{"compound": "Zn3Ge3P3SbAs2", "space_group": "Cm", "method": "PBEsol", "unit cell volume (24 atoms) [Å³]": 526.7}